DFT results

Task: estimate the r2SCAN result for cubic Rb2KInF6.
Answer: EFG tensor eigenvalue Vzz for Rb 0.00 ×10²¹ V/m², EFG tensor eigenvalue Vzz for K 0.00 ×10²¹ V/m², EFG tensor eigenvalue Vzz for In 0.00 ×10²¹ V/m², EFG tensor eigenvalue Vzz for F 5.80 ×10²¹ V/m² and EFG asymmetry (F) 0.00

Task: estimate the r2SCAN result for Ba2ZnIn3Ga4 (P-4m2, no. 115).
Answer: EFG tensor eigenvalue Vzz for Ba 3.49 ×10²¹ V/m², EFG asymmetry (Ba) 0.50, absolute value of eQV_zz/h at the barium nucleus 19.9 MHz, maximum barium nuclear quadrupole resonance (NQR) frequency 10.4 MHz, EFG tensor eigenvalue Vzz for Zn -3.25 ×10²¹ V/m² and EFG asymmetry (Zn) 0.00

Task: estimate the r2SCAN+rVV10 result for Cs2KAlP2 (Ibam, no. 72).
Answer: EFG tensor eigenvalue Vzz for Cs -9.56 ×10²¹ V/m², EFG asymmetry (Cs) 0.98, absolute value of eQV_zz/h at the cesium nucleus 0.793 MHz, maximum cesium nuclear quadrupole resonance (NQR) frequency 0.152 MHz, EFG tensor eigenvalue Vzz for K -4.67 ×10²¹ V/m² and EFG asymmetry (K) 0.32

Task: estimate the r2SCAN result for Ti2WRu (P4/mmm, no. 123).
Answer: EFG tensor eigenvalue Vzz for Ti 0.07 ×10²¹ V/m², EFG asymmetry (Ti) 0.00, absolute value of eQV_zz/h at the titanium nucleus 0.424 MHz, maximum titanium nuclear quadrupole resonance (NQR) frequency 0.091 MHz, EFG tensor eigenvalue Vzz for W 12.7 ×10²¹ V/m² and EFG asymmetry (W) 0.00

Q: What does r2SCAN give for La2PtAg (P2_1/m, no. 11)?
A: The EFG tensor eigenvalue Vzz for Ag is 8.81 ×10²¹ V/m² and the EFG asymmetry (Ag) is 0.21.

Q: What does r2SCAN+rVV10 give for Ba2CaPd4Sb3 (P-4m2, no. 115)?
A: The EFG tensor eigenvalue Vzz for Ba is -4.61 ×10²¹ V/m², the EFG asymmetry (Ba) is 0.97, the absolute value of eQV_zz/h at the barium nucleus is 26.3 MHz, the maximum barium nuclear quadrupole resonance (NQR) frequency is 15.1 MHz, the EFG tensor eigenvalue Vzz for Ca is 4.01 ×10²¹ V/m² and the EFG asymmetry (Ca) is 0.00.

Task: estimate the r2SCAN result for YMgSi2 (Pnma).
Answer: EFG tensor eigenvalue Vzz for Y -4.76 ×10²¹ V/m², EFG asymmetry (Y) 0.45, EFG tensor eigenvalue Vzz for Mg 0.41 ×10²¹ V/m², EFG asymmetry (Mg) 0.71, absolute value of eQV_zz/h at the magnesium nucleus 2.00 MHz and maximum magnesium nuclear quadrupole resonance (NQR) frequency 0.554 MHz

Task: estimate the r2SCAN+U result for perovskite strontium ferrate(IV).
Answer: EFG tensor eigenvalue Vzz for Sr 0.00 ×10²¹ V/m², EFG tensor eigenvalue Vzz for Fe 0.00 ×10²¹ V/m², EFG tensor eigenvalue Vzz for O 12.8 ×10²¹ V/m², EFG asymmetry (O) 0.00, absolute value of eQV_zz/h at the oxygen nucleus 7.90 MHz and maximum oxygen nuclear quadrupole resonance (NQR) frequency 2.37 MHz

Q: What does r2SCAN give for KTlH2Cl4 (I422, no. 97)?
A: The EFG tensor eigenvalue Vzz for K is 0.34 ×10²¹ V/m², the EFG asymmetry (K) is 0.00, the absolute value of eQV_zz/h at the potassium nucleus is 0.491 MHz, the maximum potassium nuclear quadrupole resonance (NQR) frequency is 0.245 MHz, the EFG tensor eigenvalue Vzz for Tl is 0.191 ×10²¹ V/m² and the EFG asymmetry (Tl) is 0.00.

Q: What does r2SCAN give for NbCo8 (I4/mmm, no. 139)?
A: The EFG tensor eigenvalue Vzz for Nb is -2.64 ×10²¹ V/m², the EFG asymmetry (Nb) is 0.00, the absolute value of eQV_zz/h at the niobium nucleus is 20.5 MHz and the maximum niobium nuclear quadrupole resonance (NQR) frequency is 3.41 MHz.

Q: What does r2SCAN give for Hf3Fe2Ag (P4/mmm, no. 123)?
A: The EFG tensor eigenvalue Vzz for Fe is 0.84 ×10²¹ V/m², the EFG asymmetry (Fe) is 0.00, the EFG tensor eigenvalue Vzz for Ag is -5.35 ×10²¹ V/m² and the EFG asymmetry (Ag) is 0.00.

Q: What does r2SCAN give for LaScCu2Si2 (P-3m1, no. 164)?
A: The EFG tensor eigenvalue Vzz for La is -5.42 ×10²¹ V/m², the EFG asymmetry (La) is 0.00, the absolute value of eQV_zz/h at the lanthanum nucleus is 27.0 MHz, the maximum lanthanum nuclear quadrupole resonance (NQR) frequency is 5.78 MHz, the EFG tensor eigenvalue Vzz for Sc is -0.09 ×10²¹ V/m² and the EFG asymmetry (Sc) is 0.00.

Task: estimate the r2SCAN result for YMgZn2 (P6_3/mmc, no. 194).
Answer: EFG tensor eigenvalue Vzz for Y -0.87 ×10²¹ V/m², EFG asymmetry (Y) 0.00, EFG tensor eigenvalue Vzz for Mg 1.47 ×10²¹ V/m², EFG asymmetry (Mg) 0.00, absolute value of eQV_zz/h at the magnesium nucleus 7.06 MHz and maximum magnesium nuclear quadrupole resonance (NQR) frequency 2.12 MHz

Task: estimate the r2SCAN result for Sr3Ag2In4 (C2/m, no. 12).
Answer: EFG tensor eigenvalue Vzz for Ag 14.1 ×10²¹ V/m² and EFG asymmetry (Ag) 0.03

Q: What does r2SCAN+rVV10 give for CsKZnCl4 (P21/m)?
A: The EFG tensor eigenvalue Vzz for Cs is 3.26 ×10²¹ V/m², the EFG asymmetry (Cs) is 0.40, the absolute value of eQV_zz/h at the cesium nucleus is 0.270 MHz, the maximum cesium nuclear quadrupole resonance (NQR) frequency is 0.057 MHz, the EFG tensor eigenvalue Vzz for K is 1.25 ×10²¹ V/m² and the EFG asymmetry (K) is 0.95.

Q: What does r2SCAN give for MgNi4Sn6 (I-42m, no. 121)?
A: The EFG tensor eigenvalue Vzz for Mg is -0.01 ×10²¹ V/m², the EFG tensor eigenvalue Vzz for Ni is -1.62 ×10²¹ V/m², the EFG asymmetry (Ni) is 0.79, the absolute value of eQV_zz/h at the nickel nucleus is 6.33 MHz and the maximum nickel nuclear quadrupole resonance (NQR) frequency is 3.48 MHz.

Task: estimate the r2SCAN+rVV10 result for chalcopyrite lithium gallium telluride.
Answer: EFG tensor eigenvalue Vzz for Li 0.054 ×10²¹ V/m², EFG asymmetry (Li) 0.00, absolute value of eQV_zz/h at the lithium nucleus 0.052 MHz, maximum lithium nuclear quadrupole resonance (NQR) frequency 0.026 MHz, EFG tensor eigenvalue Vzz for Ga 0.42 ×10²¹ V/m² and EFG asymmetry (Ga) 0.00

Q: What does r2SCAN give for SrMg2ZnIn (I4mm, no. 107)?
A: The EFG tensor eigenvalue Vzz for In is -3.36 ×10²¹ V/m², the EFG asymmetry (In) is 0.00, the absolute value of eQV_zz/h at the indium nucleus is 62.8 MHz and the maximum indium nuclear quadrupole resonance (NQR) frequency is 10.5 MHz.

Q: What does r2SCAN give for CeMg2Si2 (P4/mmm, no. 123)?
A: The EFG tensor eigenvalue Vzz for Mg is 0.56 ×10²¹ V/m², the EFG asymmetry (Mg) is 0.41, the absolute value of eQV_zz/h at the magnesium nucleus is 2.69 MHz, the maximum magnesium nuclear quadrupole resonance (NQR) frequency is 0.782 MHz, the EFG tensor eigenvalue Vzz for Si is 1.07 ×10²¹ V/m² and the EFG asymmetry (Si) is 0.01.

Q: What does r2SCAN+rVV10 give for Rb3Ce3HfS8 (R-3m)?
A: The EFG tensor eigenvalue Vzz for Rb is -6.02 ×10²¹ V/m², the EFG asymmetry (Rb) is 0.13, the absolute value of eQV_zz/h at the rubidium nucleus is 19.4 MHz, the maximum rubidium nuclear quadrupole resonance (NQR) frequency is 9.75 MHz, the EFG tensor eigenvalue Vzz for Hf is 2.77 ×10²¹ V/m² and the EFG asymmetry (Hf) is 0.00.

Q: What does r2SCAN give for Y2GeO4(CO3) (P-1, no. 2)?
A: The EFG tensor eigenvalue Vzz for Ge is 5.83 ×10²¹ V/m², the EFG asymmetry (Ge) is 0.39, the absolute value of eQV_zz/h at the germanium nucleus is 27.6 MHz, the maximum germanium nuclear quadrupole resonance (NQR) frequency is 4.55 MHz, the EFG tensor eigenvalue Vzz for C is 3.08 ×10²¹ V/m² and the EFG asymmetry (C) is 0.12.

Q: What does r2SCAN+rVV10 give for C12H22Cl2MgN10O6 (P-1, no. 2)?
A: The EFG tensor eigenvalue Vzz for Mg is 0.71 ×10²¹ V/m², the EFG asymmetry (Mg) is 0.77, the absolute value of eQV_zz/h at the magnesium nucleus is 3.43 MHz, the maximum magnesium nuclear quadrupole resonance (NQR) frequency is 0.943 MHz, the EFG tensor eigenvalue Vzz for Cl is -2.48 ×10²¹ V/m² and the EFG asymmetry (Cl) is 0.48.

Task: estimate the r2SCAN result for Hf6Pd7Al16 (Fm-3m, no. 225).
Answer: EFG tensor eigenvalue Vzz for Hf 9.37 ×10²¹ V/m², EFG asymmetry (Hf) 0.00, absolute value of eQV_zz/h at the hafnium nucleus 764 MHz and maximum hafnium nuclear quadrupole resonance (NQR) frequency 164 MHz

Q: What does r2SCAN give for RbYbZrF7 (Cmcm)?
A: The EFG tensor eigenvalue Vzz for Rb is -4.49 ×10²¹ V/m², the EFG asymmetry (Rb) is 0.57, the absolute value of eQV_zz/h at the rubidium nucleus is 14.5 MHz, the maximum rubidium nuclear quadrupole resonance (NQR) frequency is 7.62 MHz, the EFG tensor eigenvalue Vzz for Zr is -2.13 ×10²¹ V/m² and the EFG asymmetry (Zr) is 0.14.